Simulation summary

We ran PBEsol on Si: silicon with 2 C and 1 O added, and 2 Si removed, structure 77c6bd and found that its E − E$_{initial}$ is -0.25 eV.